Simulation summary

Pd<sub>2</sub>Cs<sub>2</sub>Se<sub>5</sub> (space group Fmmm) by HSEsol => net moment 0.00 μB/formula unit
CdPt<sub>2</sub>Mn (space group P4/mmm) by LDA => magnetic moment 0.00 μB/formula unit
RhCoZr<sub>2</sub> (space group P4/mmm) by GAM (remark: another spin order may be lower) => magnetic moment per formula unit 1.46 μB
VBiSbO<sub>6</sub> (space group C2/c) by r²SCAN+U => magnetic moment per formula unit 1.00 μB
Al<sub>4</sub>Zr<sub>5</sub> (space group P6<sub>3</sub>/mcm) by r²SCAN+rVV10 => net moment 0.00 μB per formula unit
TiPtF<sub>7</sub> (space group Ama2) by HSE06+D3 => net magnetic moment per formula unit 0.00 μB
KMo4O6 (space group P4/mbm) by PBEsol => net magnetic moment 0.00 μB per formula unit
K3BaPr4CuSeS8 (space group Pmm2) by r²SCAN+rVV10 (remark: 4f moments left out) => magnetic moment per formula unit 0.00 μB
RhNbO4 (space group Cmmm) by r2SCAN => net moment 0.00 μB per formula unit
Pt<sub>3</sub>Ni<sub>5</sub> (space group Cmmm) by r2SCAN => total magnetic moment per formula unit 5.46 μB
NbIn8S (space group P-3m1) by r2SCAN => magnetic moment per formula unit 0.00 μB
BaMo<sub>2</sub>O<sub>11</sub>Se<sub>2</sub> (space group Cmc2<sub>1</sub>) by r2SCAN => magnetic moment 0.00 μB/formula unit